Calculations on InAlSb₂ (indium aluminum antimonide) in R3m, rhombohedral with HSE yield a lowest zone-centre optic mode frequency (negative when imaginary) of 32.45 cm^-1.

Calculations on AgRuAu₂ intermetallic in I4̄m2, tetragonal with SevenNet-0 (machine-learned potential) (remark: doubtful: it relaxed to a cell whose proportions differ from the given one's by over 8%) yield a lowest zone-centre optic mode frequency (negative when imaginary) of 69.58 cm^-1.

With rVV10, we obtain for HfTeSe in C2/m (+1.5% biaxial strain in the (100) plane, other dimensions held) a lowest zone-centre optic mode frequency (negative when imaginary) of 49.53 cm^-1.

With SevenNet-l3i5 (machine-learned potential), we obtain for BaLaZn₂Ge₂ (barium lanthanum zinc germanide) in P3̄m1, trigonal a lowest zone-centre optic mode frequency (negative when imaginary) of 55.25 cm^-1.

With PET-OMat-S (machine-learned potential), we obtain for BaCaAsBr in R3̄m, rhombohedral a lowest zone-centre optic mode frequency (negative when imaginary) of 37.22 cm^-1, a direction-averaged lattice contribution to the thermal conductivity at 300 K of 0.689 W m-1 K-1, a κL (⊥ c, 300 K) of 0.816 W m-1 K-1, a c-axis κ_lat at 300 K of 0.435 W m-1 K-1 and an isotopically pure lattice thermal conductivity κ_pure at 300 K, averaged over x, y and z of 0.691 W m-1 K-1.

Calculations on BaAlIn₂Ge (barium aluminum indium germanide) in Imm2, orthorhombic with HSE yield a lowest zone-centre optic mode frequency (negative when imaginary) of 44.73 cm^-1.

With PET-MAD-S 1.6 (machine-learned potential), we obtain for TaNi₂Al intermetallic in Fm3̄m, cubic (biaxially strained by +1% in the (001) plane, cell otherwise fixed) a lowest zone-centre optic mode frequency (negative when imaginary) of 111.3 cm^-1.

With r2SCAN+rVV10, we obtain for HgCN₂ in P2₁/c, monoclinic a lowest zone-centre optic mode frequency (negative when imaginary) of 31.94 cm^-1.

Calculations on CdNiSnSe₄ (cadmium nickel tin selenide) in I4̄, tetragonal (fixed CdZnSnSe₄ cell) with MACE-MPA-0 (machine-learned potential) yield a lowest zone-centre optic mode frequency (negative when imaginary) of 48.98 cm^-1.

With r²SCAN, we obtain for MoRu₃Co₂ intermetallic in P6̄m2, hexagonal a lowest zone-centre optic mode frequency (negative when imaginary) of 71.63 cm^-1.

With HSEsol, we obtain for LuZr3In2 in P-3m1 (on the lattice of HfZr3In2) a lowest zone-centre optic mode frequency (negative when imaginary) of 77.41 cm^-1.

With GGA-PBEsol, we obtain for LiFeSeS in I2₁2₁2₁, orthorhombic (remark: not the ground state; doubtful) a lowest zone-centre optic mode frequency (negative when imaginary) of 65.42 cm^-1.